With PET-OMat-S (machine-learned potential), we obtain for rhombohedral HfSiC2 [R3m] a volume of the unit cell (hexagonal axes, 12 atoms) of 160.1 Å³.
With MACE-MPA-0 (machine-learned potential), we obtain for rhombohedral CrTi2HfN4 [R3m] a volume of the unit cell (hexagonal axes) of 236.7 Å³, a number of atoms in the cell of 24 and a volume per atom of 9.864 Å³.